DFT results

When Y2ScCu3O6 [C2/m] is calculated with r²SCAN, the ⟨ε_∞⟩ is 4.913 and the zero-frequency electronic refractive index (directional average) is 2.217. When Cs₂ClF [P4/mmm] is calculated with LDA, the ⟨ε_∞⟩ is 2.533, the zero-frequency electronic refractive index (directional average) is 1.591 and the birefringence Δn (n_e − n_o) is -0.004. We ran r2SCAN+D3(BJ) on Na₂Cs₂OI₂ [I4/mmm] and found that its ⟨ε_∞⟩ is 3.187, its zero-frequency electronic refractive index (directional average) is 1.785 and its birefringence Δn (n_e − n_o) is 0.075. We ran GGA-PBEsol on CsRbK4Te2H2 [I4/mmm] (-4.5% uniaxial strain along [110], other dimensions held) and found that its ⟨ε_∞⟩ is 4.137 and its zero-frequency electronic refractive index (directional average) is 2.034. When Pt₂BrCl₅I₂ [Cm] is calculated with r2SCAN+D3(BJ) (remark: doubtful), the ⟨ε_∞⟩ is 7.650 and the zero-frequency electronic refractive index (directional average) is 2.766. When ordered AlAs₀.₇₅Sb₀.₂₅ [Amm2] is calculated with GGA-PBEsol (remark: doubtful), the ⟨ε_∞⟩ is 10.32, the directionally averaged lattice thermal conductivity κ_L at 300 K is 36.51 W/(m·K), the isotopically pure lattice thermal conductivity κ_pure at 300 K, averaged over x, y and z is 36.89 W/(m·K) and the zero-frequency electronic refractive index (directional average) is 3.213. We ran HLE16 on HfK₂Cl₂I₄ [C2/m] and found that its ⟨ε_∞⟩ is 3.042 and its zero-frequency electronic refractive index (directional average) is 1.744. We ran GGA-PBEsol on In₂AgLiSe₄ [I4̄] (remark: doubtful) and found that its ⟨ε_∞⟩ is 7.844 and its zero-frequency electronic refractive index (directional average) is 2.801. When InY₃O₆ [R3] is calculated with GGA-PBEsol, the ⟨ε_∞⟩ is 4.346, the zero-frequency electronic refractive index (directional average) is 2.085 and the birefringence Δn (n_e − n_o) is -0.065. We ran r²SCAN on Zn₂ScSbS₅O [P1] (remark: doubtful) and found that its ⟨ε_∞⟩ is 8.790 and its zero-frequency electronic refractive index (directional average) is 2.965. When Tl₂ZnMgF₆ [Fm3̄m] is calculated with N12, the ⟨ε_∞⟩ is 3.080, the zero-frequency electronic refractive index (directional average) is 1.755 and the birefringence Δn (n_e − n_o) is 0.000. When zinc-blende gallium nitride is calculated with GGA-PBEsol, the ⟨ε_∞⟩ is 5.942, the zero-frequency electronic refractive index (directional average) is 2.438 and the birefringence Δn (n_e − n_o) is 0.000. As measured, it has an electronic permittivity of 5.35 (zinc blende, single crystal, 300 K) and a refractive index of 2.5 (zincblende, at 413 nm). We ran r²SCAN on GaSn3C3N [Pm] (remark: doubtful) and found that its ⟨ε_∞⟩ is 8.511 and its zero-frequency electronic refractive index (directional average) is 2.917. We ran GGA-PBEsol on Al₂Ga₃InP₆ [Pmm2] (remark: doubtful) and found that its ⟨ε_∞⟩ is 9.979 and its zero-frequency electronic refractive index (directional average) is 3.159. When RhZrAs [F4̄3m] is calculated with GGA-PBEsol, the ⟨ε_∞⟩ is 16.78, the zero-frequency electronic refractive index (directional average) is 4.096 and the birefringence Δn (n_e − n_o) is 0.000. We ran GGA-PBEsol on Zn₃MgS₂Te₂ [C2] and found that its ⟨ε_∞⟩ is 7.003 and its zero-frequency electronic refractive index (directional average) is 2.646. When CsRb3Au2Bi2 [Pm] is calculated with GGA-PBEsol (remark: doubtful), the ⟨ε_∞⟩ is 8.489 and the zero-frequency electronic refractive index (directional average) is 2.914. When rhombohedral perovskite potassium niobate is calculated with LDA, the ⟨ε_∞⟩ is 5.333, the zero-frequency electronic refractive index (directional average) is 2.309 and the birefringence Δn (n_e − n_o) is -0.106. Experiment gives KNbO3 (Amm2) an electronic permittivity of 4.5 (single crystal, at 1060 nm, square of refractive index at 1.06 um) and a refractive index of 2.3. Experiment gives KNbO3 (orthorhombic, Amm2) a size of the birefringence of 0.1323 (single crystal, at 1064 nm). We ran GGA-PBEsol on PbCs₂Br₃I [I4mm] and found that its ⟨ε_∞⟩ is 3.909 and its zero-frequency electronic refractive index (directional average) is 1.977. We ran GGA-PBEsol on K₂RbF₃ [Immm] and found that its ⟨ε_∞⟩ is 2.028 and its zero-frequency electronic refractive index (directional average) is 1.424. When ordered Mg₀.₆Zn₀.₄Te [I4̄m2] ([001] axis strained by +2.25%, remaining dimensions unchanged) is calculated with r2SCAN+D3(BJ), the ⟨ε_∞⟩ is 5.977, the zero-frequency electronic refractive index (directional average) is 2.445 and the birefringence Δn (n_e − n_o) is -0.025. We ran GGA-PBEsol on hafnium oxide (HfO₂) [C2/m] and found that its ⟨ε_∞⟩ is 4.026 and its zero-frequency electronic refractive index (directional average) is 2.007. When HfO2 (phase not stated) is measured, the electronic permittivity is 4 (from refractive index squared) and the refractive index is 1.95 (infrared). We ran AM05 on AlCdNO [Pmc2₁] and found that its ⟨ε_∞⟩ is 5.205 and its zero-frequency electronic refractive index (directional average) is 2.281. When SrBa₃Cs₄As₂Sb₂ [Fmm2] is calculated with GGA-PBEsol (remark: doubtful), the ⟨ε_∞⟩ is 6.839 and the zero-frequency electronic refractive index (directional average) is 2.615.